Simulation summary

Mn2PtAu4 (C2/m); DFT (r2SCAN); volume per atom: 16.4 Å³/atom
Hf3Ta2Ga2Si (Cmcm); DFT (r2SCAN); shear modulus G: 102 GPa; elastic modulus (E): 253 GPa
glassy SnO2-In2O3-SiO2-WO3 (13.6 mol% In2O3, 13.6 mol% SiO2 and 9.1 mol% WO3, balance SnO2); r2SCAN+rVV10 (remark: a learned potential made the glass); ρ: 6.13 g/cm^3
ordered In0.25Al0.75Sb0.25As0.75 (Pm); DFT (PBEsol) (remark: without LO-TO splitting); highest phonon wavenumber at q = 0 (without LO–TO splitting): 349 cm^-1
Na3SnSi3O9F (C2/m); DFT (r2SCAN); u_rms(Na) along a at 298 K: 0.134 Å; r.m.s. amplitude of vibration of sodium parallel to the b axis at 298 K: 0.136 Å; √⟨u_c²⟩ of Na at 298 K: 0.117 Å; u_rms(Sn) along a at 298 K: 0.067 Å; r.m.s. amplitude of vibration of tin parallel to the b axis at 298 K: 0.068 Å; √⟨u_c²⟩ of Sn at 298 K: 0.066 Å
K4Tl3Cl8 (C2/m); r2SCAN+rVV10; closest K–Cl contact distance: 3.01 Å; closest Tl–Cl contact distance: 3.04 Å
CeMnPuO6 (P4_2nm); r2SCAN+U; saturation magnetization: 0.65 T
Ti3InN(110) (Pm-3m) on CdS(110) (F-43m); r2SCAN+rVV10; minimum atom–atom distance between film and substrate: 2.35 Å; interface dipole barrier: -1.14 eV
TlPm(SeO3)2 (C2/c); hybrid DFT (HSE06) (remark: 4f levels left out); calculated electronic band gap: 4.81 eV
BiRuTe (P2_1/c); DFT (r2SCAN); incompressibility: 107 GPa
La3Sn4Bi (I4/mcm); DFT (r2SCAN); dNN(Sn–Sn): 2.99 Å; closest La–Bi contact distance: 3.17 Å
SnVO2 (C2/m); DFT (r2SCAN) (remark: the magnetic order is undecided); magnetization M: 0.49 μB per atom